Within r2SCAN with HSE06's shift, Ge20Si30Te19Se31 glass (remark: a learned potential made the glass) is found to have a refractive index at 1550 nm of 3.019. Within DFT-HSE06, the (110) surface of orthorhombic Ag2ZnFeF7 (Imma, no. 74) (terminated by a half layer of F, with F and F beneath, from the bulk band edges) is found to have an E_vac − E_VBM of 7.64 eV. Within r2SCAN+rVV10, orthorhombic C8H12MnN2O4S (Pmc2_1, no. 26) is found to have an effective electron mass in the c direction of 1.7 m_0 and an electron effective mass along [010] of 5.8 m_0. Within r2SCAN+rVV10, a substitutionally disordered alloy of InxGa1−xSe (x = 0.75) (R3m, no. 160) is found to have an E_f of -0.65 eV per atom. tetragonal CaPdAu6 (P4/mmm, no. 123) was studied in DFT-r2SCAN, where its Bader volume averaged over Ca sites equals 11.3 Å3, its Bader volume averaged over Pd sites equals 16.0 Å3 and its Bader volume averaged over Au sites equals 19.6 Å3. tetragonal NdCuOTe (P4/nmm, no. 129) was studied in r2SCAN+rVV10 (remark: 4f moments left out), where its net magnetic moment μ equals 0.00 μB/atom. Within DFT-r2SCAN, CuCoSnSe4 (Imma) (+3% biaxial strain in the (001) plane) is found to have a strain energy Es of 12.67 meV atom⁻¹ and an average in-plane normal stress (+ tensile, − compressive) of 3.093 GPa. Within r2SCAN+U, monoclinic Sr2Co(CO3)F5 (P2_1/c, no. 14) is found to have an effective mass mn* for electrons 16° away from the c axis of 28 m_0 and an electron effective mass along [010] of 31 m_0. tetragonal Sr7Bi3O2 (I4/mmm, no. 139) was studied in DFT-HSE06, where its average DOS within approximately ±0.4 eV of the Fermi level equals 0.384 states/eV per atom. hexagonal Pt9Cu3B5 (P-62m, no. 189) was studied in DFT-r2SCAN, where its DOS at EF with SOC equals 0.22 per eV per atom and its E_coh (SOC) equals 5.45 eV per atom. monoclinic CoV3P4 (Pm, no. 6) was studied in DFT-PBEsol, where its E_f equals -0.82 eV per atom. Within DFT-r2SCAN, monoclinic Sr2HgO2Cl2 (C2/m, no. 12) (-1% isotropic strain within the (001) plane) is found to have a lowest optical phonon frequency at Γ (imaginary shown as negative) of 46.43 cm⁻¹, an average ε∞ of 3.345 and an orientationally averaged refractive index in the long-wavelength limit of 1.829. Within HSE06 + spin-orbit coupling, the junction between Zn0.375Cd0.625S0.0625Se0.9375 and AlAs1−xSbx (x = 0.5) (substrate: InP(110)) (remark: this method failed a lab check: barrier for electrons) is found to have a CBO (AlAs0.5Sb0.5 relative to Zn0.375Cd0.625S0.0625Se0.9375) of 0.860 eV. Within r2SCAN+rVV10, TlHgI (P4/nmm) is found to have a ⟨q_Bader⟩(Tl) of 0.57 e, a ⟨q_Bader⟩(Hg) of -0.02 e and a ⟨q_Bader⟩(I) of -0.54 e. Cu2InAlSe4 (I-42m) was studied in HSE06 + spin-orbit coupling, where its intrinsic S at 600 K equals -654 μV K⁻¹ and its intrinsic S at 900 K equals -411 μV K⁻¹. triclinic RbAg2IBr6 (P1, no. 1) was studied in r2SCAN+rVV10, where its hull distance equals 76 meV atom⁻¹, its atomization energy per atom equals 2.30 eV per atom, its crystallographic density Dx equals 4.51 g cm⁻³ and its E_form (SOC) equals -0.551 eV per atom. Within r2SCAN+U, Ag2CuPdF6 (P21/c) is found to have a maximum sphere-projected spin moment of 1.37 μB, a mean spin splitting ⟨ΔEs⟩ of the filled bands (topmost 1 eV) of 0.011 eV, an avg. spin splitting (CBM to CBM + 1 eV) of 0.005 eV and a relative energy of the lowest-lying non-altermagnetic spin structure (lowest altermagnet taken as zero) of 3.1 meV per magnetic atom. cubic zinc peroxide was studied in DFT-HSE06, where its computed smallest valence-to-conduction band gap at the same k-point equals 4.579 eV. Within r2SCAN+rVV10, LaP (100) (Fm-3m) with a Sb2Se3 (100) (Pnma) overlayer is found to have a work of separation of 0.45 J/m^2, a shortest film–substrate distance of 3.02 Å and a dipole-induced potential shift at the interface of 0.46 eV. Within DFT-r2SCAN, Nb2Rh5Si (Pbam) is found to have a Nb 4d contribution to N(EF) in states per eV per Nb atom of 1.48, a Rh 4d contribution to N(EF) in states per eV per Rh atom of 0.50 and a Si 3p contribution to N(EF) in states per eV per Si atom of 0.18. Within HISS, monoclinic Sr2ZnAl6 (C2/m, no. 12) is found to have an average DOS within approximately ±0.2 eV of the Fermi level of 0.286 states/eV per atom. Within r2SCAN+rVV10, triclinic C20H40Ag2N2O6S8 (P-1, no. 2) is found to have a hull distance of 229 meV atom⁻¹, an atomization energy per atom of 4.08 eV per atom and a crystallographic density Dx of 1.96 g cm⁻³. Within DFT-r2SCAN, tetragonal NaTlCdF6 (P4_2nm, no. 102) is found to have an E_f of -2.39 eV per atom. Al2O3 (01-12) (R-3c) with an Ag (111) (Fm-3m) overlayer was studied in r2SCAN+rVV10 (remark: this method failed a lab check: work of separation), where its work of separation equals 0.87 J/m^2. orthorhombic KBaSr2Ca4Nb8O24 (Pmmm, no. 47) was studied in DFT-r2SCAN, where its modulus of rigidity equals 90 GPa and its elastic modulus (E) equals 231 GPa. Within DFT-r2SCAN, monoclinic SbO2F (Cc, no. 9) (remark: signs depend on the cell's orientation) is found to have a piezoelectric tensor component e11 of -0.03 C/m², a piezoelectric tensor component e12 of 0.09 C/m², a piezoelectric tensor component e13 of -0.08 C/m², a piezoelectric tensor component e15 of -0.25 C/m², a piezoelectric tensor component e24 of 0.04 C/m² and a piezoelectric tensor component e26 of 0.25 C/m². Cs4KTl3Br8 (R-3m) was studied in r2SCAN+rVV10, where its conduction-band effective mass parallel to the ab plane equals 0.47 m_0 and its effective electron mass in the c direction equals 0.82 m_0. orthorhombic Na4NiPtO4 (Pmmm, no. 47) (temperature: 300) was studied in Boltzmann equation in PET-MAD, on a structure that the potential relaxed and DFT didn't, where its relative coherence contribution to the lattice thermal conductivity at 300 K (BTE, machine-learned potential) equals 2.12 %, its fractional four-phonon scattering rate Γ4/Γ_tot of heat-carrying phonons at 300 K from the Boltzmann transport equation (BTE) using an ML interatomic potential equals 9.7 %, its phonon mean-free-path at a normalised accumulated thermal conductivity of 0.5 at 300 K (Peierls–Boltzmann equation, ML interatomic potential) equals 25.0 nm, its a-axis lattice thermal conductivity at 300 K (BTE, machine-learned potential) equals 7.63 W/(m·K), its phononic thermal conductivity κph parallel to the crystallographic b axis at 300 K from the BTE with a machine learning potential (MLP) equals 28.61 W/(m·K) and its phonon thermal conductivity along the c axis at 300 K from the BTE with an ML potential equals 2.79 W/(m·K). monoclinic C15H10O6Zn (P2/c, no. 13) was studied in r2SCAN+rVV10, where its exfoliation energy without layer relaxation equals 38.8 meV Å⁻², its interlayer spacing in the crystal equals 6.37 Å and its distance of closest approach between atoms of different layers equals 1.64 Å. Within r2SCAN+rVV10, La3InS6 (Cmc21) is found to have a closest In–S contact distance of 2.44 Å and a closest La–S contact distance of 2.81 Å. monoclinic Pt10NiPd (Cm, no. 8) was studied in PBEsol+SOC (remark: doubtful), where its average DOS within approximately ±0.4 eV of the Fermi level equals 1.543 states/eV per atom, its largest local magnetic moment (spin contribution) equals 0.680 μB and its magnitude of the largest atomic orbital magnetic moment equals 0.026 μB. tetragonal Sc6MgZr (P4/mmm, no. 123) was studied in DFT-r2SCAN, where its Zr quadrupolar coupling constant CQ (absolute value) equals 6.93 MHz and its highest NQR transition frequency for Zr equals 2.08 MHz.